First-principles data

At the r2SCAN+rVV10 level, BaSrMgAs₂ (Cmc2₁) shows an elastic tensor component C44 of 23.7 GPa, an elastic tensor component C55 of 33.6 GPa and an elastic tensor component C66 of 36.5 GPa. According to MACE-MPA-0+D3(BJ) (machine-learned potential), Ba₂In₂O₅ (P2₁/c) (fixed Ba₂Bi₂O₅ cell) has a lowest Γ-point phonon frequency excluding acoustic modes (imaginary reported as negative) of -94.31 cm⁻¹. At the r2SCAN with HSE06 band edges level, an antimony vacancy defect (Vac_Sb) in clinocervantite (SbO₂) (reduced coordinates (0, 0.21, 0.25), position 4e) shows a (2-/3-) CTL above the VBM of 1.45 eV and a (2-/3-) CTL below the CBM of 2.06 eV. At the DFT-r2SCAN level, LaCuZr₂N₄ (Cmcm) shows a shortest Cu–N bond length of 1.97 angstrom, a shortest Zr–N bond length of 2.14 angstrom and a shortest La–N bond length of 2.43 angstrom. At the r2SCAN+U+rVV10 level, TlCoScCl₆ (C2) shows a VB1–VB2 splitting in the spin channel of the VBM of 0.06 eV. According to DFT-r2SCAN, Na₂MgSiO₄ (Pna2₁) (evaluated at temperature T = 300 K) has a thermal-conductivity-weighted median phonon group velocity of 3.1 km/s. At the r2SCAN+rVV10 level, TaAs₂ (100) grown on NiSb (101̄0) shows an ideal work of separation of 1.30 J/m2, a shortest interatomic distance across the interface of 2.57 angstrom and a contact potential Vc of 0.200 eV. At the MS2 level, W₃Mo₂ (Fmmm) shows a mean density of states in a window of roughly ±0.2 eV centred on EF of 0.501 states/eV per atom.